formula  symmetry  case  theory  remark  result
Rb4TeSeS4  No. 8  -  WC  -  electron effective mass m* 0.60 m0
Y2CoNi4Si3  P-4m2  at 4 GPa  PBEsol+DMFT  -  maximum dynamically screened moment of a d shell in the paramagnetic state 1.001 μ_B; max. instantaneous d moment 1.638 μ_B; mass enhancement m*/m 1.978
Hg2ZnTe3  Cc  (101) surface, ending in Te over Hg2ZnTe, from the bulk band edges  DFT-HSE06  -  conduction band minimum below the vacuum level 4.7 eV
SnCsBr3  No. 127  biaxially strained by +3% in the (001) plane  M06-2X  -  calculated energy gap 3.3 eV
K3TeO3F3  No. 146  -  DFT-r2SCAN  -  shear modulus μ 17.0 GPa; Young modulus 44.3 GPa; Poisson's ratio σ 0.30; crystal density 3.40 g/cm3; bulk modulus B 35.3 GPa; Ranganathan–Ostoja-Starzewski anisotropy index 0.58
VZr2Si2  No. 127  -  DFT-r2SCAN  -  dNN(Si–Si) 2.43 Å; NN V–Si separation 2.63 Å; NN Zr–Si separation 2.67 Å
Al7P2As5  Cm  neutral Al vacancy (site 5 of 7), 42-atom cell, from the pure elements  DFT-HSE06  doubtful: it includes the strain energy of another functional's geometry  ΔEf 5.8 eV
In2CoPd  No. 225  -  DFT-PBEsol  -  average volume per atom 16 Å³/atom
Sr3SiO5  No. 130  -  r2SCAN-L  -  calculated widest band gap in the vicinity of the Fermi level 4.290 eV; calculated HOMO-LUMO energy gap ΔEHL 4.290 eV
SnCaO3  No. 148  temperature: 500  Boltzmann equation in r2SCAN  -  Tr(κL)/3 at 500 K from DFT (r2SCAN) and the Boltzmann transport equation 6.76 W/(m K); lattice thermal conductivity along the least conductive direction at 500 K (BTE, r2SCAN) 5.23 W/(m K); κL anisotropy (max/min) at 500 K from the r²SCAN phonon BTE 1.44; average phonon linewidth-to-frequency ratio at 500 K from the Boltzmann transport equation with r2SCAN 2.75 %; coherence fraction κC/(κP + κC) at 500 K from r2SCAN BTE calculations 6.25 %
CrGa2NiO6  No. 15  -  r2SCAN+U  -  bulk modulus divided by modulus of rigidity 2.44; longitudinal sound velocity 7.14 km/s; vt 3.67 km/s; average acoustic velocity 4.11 km/s; Debye temperature θD 559 K; theoretical minimum κL 1.7 W/(m K)
Fm-3m SrO(100) on Pmc21 AlGaN2(010) [wurtzite (10-10)]  -  -  r2SCAN+rVV10 with HSE06 band edges  -  valence band offset (SrO relative to AlGaN2) -0.185 eV; conduction band offset (SrO relative to AlGaN2) 0.201 eV
Sn3S4Te2  No. 156  biaxially strained by -1% in the (0001) plane  r2SCAN+D3(BJ)  -  calculated energy gap 0.0 eV
ZnSr2TeO6  No. 12  -  DFT-r2SCAN  without LO-TO splitting  maximum zone-center phonon frequency (no LO-TO splitting) 737 1/cm
Ga2CuRu  No. 123  -  DFT-r2SCAN  -  volume-normalized absorption cross section of a small nanosphere in water (400–700 nm) 14 μm²/μm³; volume-normalized absorption cross section of a small nanosphere in water (700–1350 nm) 5.5 μm²/μm³
HoCeCs2Se4  No. 164  -  DFT-HSE06  4f levels left out  calculated Eg^dir 2.89 eV